First-principles data

Compound; Space group; Method; Unit cell volume (12 atoms) [Å³]; Volume per atom [Å³]
NbW3Se7Te; P3m1; r²SCAN+D3(BJ); 256.9; 21.40